First-principles data

zinc-blende AlAs [F-43m], Te on As's site next to a vacancy of As by HSE06 (remark: the host may rearrange around Te_As–v_As(-1); Te_As–v_As can rearrange into a lower defect) => transition level above valence band (0/-1) 1.78 eV, transition level below conduction band (0/-1) 0.31 eV
CuAg2AsSe4 [No. 82], (103) slab by r2SCAN+rVV10 => surface energy 0.47 J/m2